Crystal & Symmetry & Case & Theory & Remark & Result \\
\hline
SrPt2SnGe & P4/nmm & - & r²SCAN & - & n(Ge 4s) per atom summed over filled states 1.6; DOS-weighted average of E − E$_F$ over occupied Ge 4s states -9.18 eV; n(Ge 4p) per atom summed over filled states 3.0; DOS-weighted average of E − E$_F$ over occupied Ge 4p states -3.84 eV \\
tetragonal Sr$_2$NiO$_3$Br & P4/nmm, #129 & keeping the Sr$_2$NiO$_3$Cl lattice & PET-OMat-S (machine-learned potential) & - & K$_0$ 73 GPa \\
tetragonal Ca$_2$LaZn & I4/mmm, #139 & - & r2SCAN+rVV10 & - & modulus of rigidity (G) 18 GPa; Young's modulus 44 GPa \\
InMnAg$_{2}$Se$_{4}$ & I-4, no. 82 & - & r2SCAN+rVV10 & - & shortest Mn–Se bond length 2.46 angstrom; shortest In–Se bond length 2.59 angstrom; shortest Ag–Se bond length 2.61 angstrom \\
ZrN(100) on a GeSe(100) substrate & - & - & r2SCAN+rVV10 & - & closest atomic contact across the interface 2.90 angstrom; interfacial dipole energy -1.63 eV \\
orthorhombic La$_3$B$_2$N$_4$ & Immm, #71 & - & r²SCAN & - & K$_0$ 144 GPa \\
Ta4CoGe & P4/mcc & - & r²SCAN & - & ρλ product along the least favorable axis 27.8 ×10⁻¹⁶ Ω m² \\
monoclinic Tl$_3$La$_2$AcS$_6$ & C2/m, #12 & - & r2SCAN+rVV10 & - & electron effective mass m* 1.50 m_0 \\
orthorhombic Ba$_2$AgAu & Pmc2$_1$, #26 & - & r²SCAN & - & electric field gradient V$_{zz}$ at Ag 6.00 ×10²¹ V/m²; electric field gradient asymmetry η at the silver nucleus 0.79 \\
La3MnAlS7 & P63 & - & r²SCAN & - & enthalpy of formation -2.07 eV atom⁻¹ \\
ScBiS3 & R3c & -2% biaxial strain in the (0001) plane & PBEsol & - & volume 23.0 Å3/atom \\
tetragonal Mg$_2$ZnMoN$_4$(1 1 0) & I$\bar{4}$2m, #121 & terminated by a half-occupied layer of Mg over N & r²SCAN & - & E$_{SS}$ − E$_V$ (filled surface states) 0.19 eV; isotropic part of the surface stress tensor (positive for tension) 0.5 N/m \\
tetragonal FePt$_6$Al & P4/mmm, #123 & - & r²SCAN & - & electronic DOS at the Fermi energy 0.67 per eV per atom \\
BaSiN2 & Cmce & Ba vacancy & HSE06 & further charges may be stable & trap level E$_t$ − E$_v$ (-/2-) 0.49 eV; trap depth E$_c$ − E$_t$ (-/2-) 3.63 eV \\
monoclinic AsS$_2$ & P2$_1$, #4 & for T = 300 K & r2SCAN+rVV10 & - & single-grain lattice thermal conductivity κ$_l$ (a axis, 100 nm grain) 1.3 W m⁻¹ K⁻¹; grain-interior phonon thermal conductivity parallel to b at 100 nm grain size 0.87 W m⁻¹ K⁻¹; grain-interior phonon thermal conductivity parallel to c at 100 nm grain size 1.5 W m⁻¹ K⁻¹ \\
La4IrIn & C2/c & - & r²SCAN & - & n(La 5d) per atom summed over filled states 2.2; DOS-weighted average of E − E$_F$ over occupied La 5d states -1.60 eV; n(La 4f) per atom summed over filled states 0.2; DOS-weighted average of E − E$_F$ over occupied La 4f states -1.52 eV; n(Ir 5d) per atom summed over filled states 7.9; DOS-weighted average of E − E$_F$ over occupied Ir 5d states -2.89 eV \\